Simulation summary

When ferroelectric orthorhombic HfO<sub>2</sub> is calculated with r2SCAN meta-GGA, the vibrational free energy at 50 K is 68 meV/atom, the vibrational free energy at 100 K is 67 meV/atom, the vibrational free energy at 200 K is 58 meV/atom, the vibrational free energy at 298 K is 42 meV/atom, the vibrational free energy at 600 K is -41 meV/atom and the vibrational free energy at 1000 K is -208 meV/atom.

When CaZnHf<sub>2</sub>O<sub>6</sub> [No. 44] is calculated with r2SCAN meta-GGA, the ΔH<sub>f</sub> is -3.19 eV/atom.

Experimentally, CrF3 (R-3c) has a formation enthalpy of -1159 kJ/mol (hexagonal, 298 K). We ran r2SCAN meta-GGA on CrF3 [R-3c] and found that its ΔH<sub>f</sub> is -3.10 eV/atom.

We ran r2SCAN meta-GGA on Hf<sub>2</sub>Zr<sub>2</sub>S<sub>7</sub>Te [No. 6] and found that its density of states N(E) averaged over approximately E<sub>F</sub> ± 0.4 eV is 0.132 states/eV per atom.

When Fe<sub>2</sub>Nb<sub>2</sub>O<sub>7</sub> [No. 12] is calculated with HSE06 hybrid DFT, the max abs(m) in Fe atomic spheres is 3.46 μB.

When SrSc<sub>2</sub>O<sub>2</sub>(103) surface [No. 139] is calculated with DFT (PBEsol), the γ<sub>surf</sub> is 0.68 J/m2.

We ran r²SCAN+rVV10 on RbTlRuBr6 [P312] and found that its ab-plane effective electron mass is 4.2 mₑ and its electron effective mass along the c axis is 1.6 mₑ.

When Ti<sub>3</sub>Ni<sub>4</sub>Sb<sub>4</sub>(101) surface [No. 121] (Ni-terminated, with TiSb and Ni beneath, from the bulk band edges) is calculated with r2SCAN meta-GGA, the E<sub>vac</sub> − E<sub>VBM</sub> is 4.54 eV.